Computed values

Task: estimate the r2SCAN meta-GGA result for Pb<sub>4</sub>La<sub>2</sub>O<sub>11</sub> (P2<sub>1</sub>/c).
Answer: volume of the conventional unit cell (Z = 4) 982.6 Å³ and volume per atom 14.45 Å³

Q: What does DFT (PBEsol) give for Mg<sub>5</sub>Zn<sub>2</sub>O<sub>7</sub> (C2/m)?
A: The unit cell volume (Z = 2) is 264.7 Å³.

Task: estimate the PET-OMat-S (machine-learned potential) result for AuGaSe<sub>2</sub> (P-3m1).
Answer: conventional cell volume 84.32 Å³ and number of atoms in the cell 4

Q: What does optB86b-vdW give for Ta<sub>3</sub>Pt (Pm-3n)?
A: The unit cell volume is 137.7 Å³ and the number of atoms in the cell is 8.